r2SCAN meta-GGA run on Ba₃TiSn₂O₉ in No. 164, tin-119 Mössbauer spectra finished: isomer shift (IS) at the Sn site relative to CaSnO₃ or SnO₂ = 0.07 mm/s, ΔEQ(Sn) = 0.02 mm/s, electric field gradient (EFG) Vzz at tin nuclei = -0.19 ×10²¹ V/m², quadrupole asymmetry parameter for tin = 0.00
r2SCAN+rVV10 run on Sr4SnI4 in C2/m, 119Sn Mössbauer spectrum finished: isomer shift (IS) at the Sn site relative to CaSnO₃ or SnO₂ = 1.85 mm/s, ΔEQ(Sn) = 0.31 mm/s, electric field gradient (EFG) Vzz at tin nuclei = 3.23 ×10²¹ V/m², quadrupole asymmetry parameter for tin = 0.98
r2SCAN+rVV10 run on ordered Sn₀.₅Ge₀.₅S₂ in No. 12, tin-119 Mössbauer spectra finished: isomer shift (IS) at the Sn site relative to CaSnO₃ or SnO₂ = 1.07 mm/s, ΔEQ(Sn) = -0.09 mm/s, electric field gradient (EFG) Vzz at tin nuclei = 0.97 ×10²¹ V/m², quadrupole asymmetry parameter for tin = 0.84